Simulation summary

According to DFT (LDA), YCrPd6 [P4/mmm, tetragonal] (remark: not the ground state) has an atomic orbital magnetic moment (most magnetic element) of 0.016 Bohr magnetons, a polycrystalline Poisson's ratio ν (Hill average) of 0.332, a polycrystalline longitudinal elastic wave velocity vl of 5.020 km/s, a shear sound speed (polycrystalline) of 2.519 km/s and a θD from the mean sound velocity of 341.5 K.
According to DFT (LDA), Fe3Ge [Pm-3m] (-1% uniaxial strain along [001]) has an atomic orbital magnetic moment (most magnetic element) of 0.071 Bohr magnetons, an E_strained − E_unstrained of 0.349 meV atom⁻¹ and a σ (uniaxial, tension positive) of -0.813 GPa.